Sc2MgO4 (I4/mmm) by rigid-ion Morse (force field) -> cell volume V (Z = 2) 161.7 Å³
BaCaBe4P4 (Cmmm) by r²SCAN -> unit cell volume 339.8 Å³, number of formula units Z 2